{"compound": "Cd2Zn4S5Te", "space_group": "P3", "system": "-3% biaxial strain in the (0001) plane", "method": "Stillinger-Weber (force field)", "elastic strain energy [meV/atom]": 21.28, "mean biaxial stress (tension positive) [GPa]": -5.146}
{"compound": "BaSiP2O8", "space_group": "C2/m, monoclinic", "system": "-1% [010] uniaxial strain", "method": "PBEsol", "elastic strain energy [meV/atom]": 0.957, "σ (uniaxial, tension positive) [GPa]": -2.466}
{"compound": "ZrIr2Si", "space_group": "Cmcm, orthorhombic", "system": "ε_biax = -1.5% in the (010) plane", "method": "PET-OMat-S (machine-learned potential)", "elastic strain energy [meV/atom]": 8.822, "mean biaxial stress (tension positive) [GPa]": -6.176}
{"compound": "Ti4PtNiAl6", "space_group": "Imm2", "system": "+1% biaxial strain in the (001) plane, other dimensions held", "method": "EAM (force field)", "elastic strain energy [meV/atom]": 2.192, "mean biaxial stress (tension positive) [GPa]": 2.004}